PBEsol with the coupling to phonons predicts that Ba2In3Ga (Cm) has a Sommerfeld constant γ of 3.63 mJ/(mol K²). PBEsol with the coupling to phonons gives NaAuSi (Imm2) a Sommerfeld constant γ of 2.40 mJ/(mol K²). PBEsol with the coupling to phonons predicts that LiZnGa (P-6m2) has a Sommerfeld constant γ of 2.51 mJ/(mol K²). PBEsol with the coupling to phonons predicts that Na2PdH2 (I4/mmm) has a Sommerfeld constant γ of 1.09 mJ/(mol K²). PBEsol with the coupling to phonons gives Ti3Si (Pm-3n) a Sommerfeld constant γ of 30.85 mJ/(mol K²). PBEsol with the coupling to phonons gives TcP (Pnma) a Sommerfeld constant γ of 5.27 mJ/(mol K²). PBEsol with the coupling to phonons predicts that La2IrIn8 (P4/mmm) has a Sommerfeld constant γ of 13.92 mJ/(mol K²). PBEsol with the coupling to phonons predicts that NaAuBi (F-43m) has a Sommerfeld constant γ of 4.39 mJ/(mol K²). PBEsol with the coupling to phonons gives RuB3 (P-6m2) a Sommerfeld constant γ of 7.84 mJ/(mol K²). PBEsol with the coupling to phonons predicts that CaAlGe (P63/mmc) has a Sommerfeld constant γ of 1.52 mJ/(mol K²). PBEsol with the coupling to phonons gives La2Rh3Zn (R-3m) a Sommerfeld constant γ of 14.16 mJ/(mol K²). PBEsol with the coupling to phonons predicts that Ba2CuS2Br2 (I4/mmm) has a Sommerfeld constant γ of 3.60 mJ/(mol K²). PBEsol with the coupling to phonons predicts that Nb2B (Cmcm) has a Sommerfeld constant γ of 6.48 mJ/(mol K²). PBEsol with the coupling to phonons predicts that Ba2Al2GeSi (Pmm2) has a Sommerfeld constant γ of 15.90 mJ/(mol K²). PBEsol with the coupling to phonons predicts that CsCl-type MgHg has a Sommerfeld constant γ of 2.38 mJ/(mol K²). PBEsol with the coupling to phonons gives Ag2Cd (Cmcm) a Sommerfeld constant γ of 2.27 mJ/(mol K²).